According to sX-LDA, CaCdMg$_{2}$SeTe$_{3}$ (space group P1) (remark: doubtful: it includes the strain energy of another functional's geometry) has an energy per atom referenced to the Immm atomic arrangement of -6.262 meV/atom.